r²SCAN predicts that La2CuN2F2 (space group I4/mmm, #139) has a wavelength (dip in reflectance) of 550 nm and a reflectance (dip in reflectance) of 12 %. HSE gives LuAlO3 (space group Pnma) a calculated band gap of 7.76 eV. SevenNet-0 (machine-learned potential) predicts that Mn3HgS2Se2 (space group R3m, #160) (remark: not the ground state; without LO-TO splitting) has a highest zone-center phonon frequency of 275 cm-1. r2SCAN+rVV10 with HSE06 band edges predicts that P21/c La2SiO5(100) covered by P63/mmc Ti(0001) (remark: this method failed a lab check: a barrier's change between two metals on one substrate) has an electron barrier of 1.48 eV and a hole barrier of 4.76 eV.